According to r2SCAN+rVV10 shifted to the HSE06 gap, monoclinic K2Tb2ZrSe6 (space group C2/m, No. 12) has a refractive index n for 589 nm light polarised normal to (001) of 2.41, a refractive index for 589 nm light polarised parallel to the a-axis of 2.78 and an index of refraction along b at a wavelength of 589 nm of 2.80.
According to DFT-r2SCAN, monoclinic Cu2InF8 (space group C2/m, No. 12) has a formation energy from the elements of -2.08 eV/atom.
At the DFT-PBEsol level, tetragonal Ag15ZnSiP15N32 (space group I-4, No. 82) shows a net spin moment of 0.00 Bohr magnetons per atom.
At the DFT-r2SCAN level, orthorhombic RhPdZnIn (space group Pmmm, No. 47) shows an elastic constant C11 of 202 GPa, an elastic constant C12 of 149 GPa, an elastic constant C13 of 141 GPa, an elastic constant C22 of 248 GPa, an elastic constant C23 of 101 GPa and an elastic constant C33 of 241 GPa.
According to DFT-r2SCAN, La2PdPtCu (space group P21/m) has a R at λ = 450 nm of 44 %, a R at λ = 550 nm of 44 %, a R at λ = 633 nm of 46 % and a R at λ = 650 nm of 47 %.
At the DFT-r2SCAN level, tetragonal ordered Hf0.25Zr0.75Rh (space group P4/mmm, No. 123) shows a width of the hyperbolic region of 0.00 eV and a ⟨ε2^inter⟩ (800–2500 nm) of 21.
At the HSE06+SOC level, holes in AgTiF5 (space group Immm) shows a maximum power factor divided by relaxation time at 300 K of 29 ×10¹⁰ W/(m K² s), a maximum power factor divided by relaxation time at 600 K of 36 ×10¹⁰ W/(m K² s) and a maximum power factor divided by relaxation time at 900 K of 33 ×10¹⁰ W/(m K² s).
At the r2SCAN+rVV10 with HSE06 band edges level, N on S's site in Bi4Se3S3 (space group Pmc21) (site 2a at 0 0.31 0.87, in the growth that favours it most) (remark: further charges may be stable) shows a formation energy (EF = Eg/2) of 2.83 eV.
At the DFT-r2SCAN level, VCr2PtN (space group P4/mmm) shows a magnitude of ms(V) with SOC of 0.00 μ_B, a magnitude of ms(Cr) with SOC of 2.16 μ_B and a total spin magnetization with SOC of 0.00 μB per formula unit.
At the r2SCAN+rVV10 level, Ge2SiS4 (space group P21/c) shows a Pugh's ductility index (B/G) of 1.57, a longitudinal wave speed cL of 3.25 km s⁻¹, a vt of 1.91 km s⁻¹, a Debye-averaged speed of sound of 2.12 km s⁻¹, a Debye temperature θD of 221 K and a theoretical minimum κL of 0.48 W/m-K.
At the DFT-r2SCAN level, trigonal LaY2Rh3 (space group P-3m1, No. 164) shows a formation energy from the elements of -0.78 eV/atom.
At the GFN1-xTB (tight binding) level, Si substituting for In in InB4P5 (space group Imm2) (1 in 5) shows an average DOS within approximately ±0.4 eV of the Fermi level of 0.144 states/eV per atom.